Simulation summary

[r2SCAN+rVV10] amorphous Ge–Sb–S (25 at.% Ge, 18 at.% Sb and 57 at.% S) (remark: a learned potential made the glass): mean Born effective charge (BEC) on germanium atoms = 2.43 e, mean Born effective charge (BEC) on sulfur atoms = -1.78 e, mean Born effective charge (BEC) on antimony atoms = 2.25 e
[r2SCAN+U] CuVO3F [P-1]: energy above the convex hull = 0.0 meV per atom, mass density = 4.59 g cm⁻³
[r²SCAN] BaLu₂PdO₅ [P4/mbm], at the lattice parameters of BaLa₂PdO₅: absorption edge at α = 10 μm⁻¹ = 3.243 eV, optical reflectivity at a wavelength of 589 nm = 18.75 %, n at 589 nm = 2.527, optical extinction coefficient at a wavelength of 589 nm = 0.029, n at 193 nm = 2.019, optical extinction coefficient at a wavelength of 193 nm = 1.060
[r²SCAN] HoRh₂Si₂ [I4/mmm]: average Bader volume per Ho atom = 15.3 Å³, average Bader volume per Rh atom = 18.6 Å³, average Bader volume per Si atom = 13.9 Å³
[HSEsol] NiAg₅In₄ [C2/m], (001)-plane biaxial strain: +2.4%, cell clamped out of plane: calculated bandgap energy = 0.00 eV
[GGA-PBEsol] Zr₅Nb₃ [P4/mmm]: lowest zone-centre optic mode frequency (negative when imaginary) = 43.38 cm⁻¹
[DFT-LDA] Ti3Cu [Pm-3n]: formation enthalpy = -0.09 eV atom⁻¹
[r²SCAN] ScMg₃ [P6₃/mmc]: mean atomic volume = 22.8 Å³/atom
[HSE] Ba3HfMn2O9 [P-3m1], +1.5% shear strain between [0001] and [11-20]: total magnetic moment per atom = 0.00 Bohr magnetons per atom
[r²SCAN] Ag₂CuPS₄ [I4̄]: shear modulus of elasticity = 14 GPa, E-modulus = 38 GPa
[r²SCAN] Ti₈Se₃ [C2/m]: total magnetic moment per atom = 0.00 Bohr magnetons per atom
[HSE06+D3(BJ)] 1T-hafnium disulfide: calculated max. energy gap near EF = 1.567 eV, calculated energy gap between occupied and unoccupied states = 1.567 eV; vs experiment: band gap 1.96 eV
[r²SCAN] MnAg₂Au [I4/mmm]: second-order elastic constant C11 = 139 GPa, second-order elastic constant C12 = 114 GPa, second-order elastic constant C13 = 93.6 GPa, second-order elastic constant C33 = 142 GPa, second-order elastic constant C44 = 48.7 GPa, second-order elastic constant C66 = 69.3 GPa
[r2SCAN+rVV10] MnTc₂O₈ [C2/m]: energy above the convex hull = 2 meV per atom, atomization energy per atom = 5.24 eV atom⁻¹, mass density = 4.05 g cm⁻³
[r2SCAN+D3(BJ)] YHfCu [P4/nmm]: mean atomic volume = 21.8 Å³/atom
[r²SCAN] CaScCu₂Si₂ [P3̄m1]: ratio of absorption cross-section to particle volume for a small sphere suspended in water at wavelengths of 400 to 700 nm = 18 μm²/μm³, ratio of absorption cross-section to particle volume for a small sphere suspended in water at wavelengths of 700 to 1350 nm = 6.0 μm²/μm³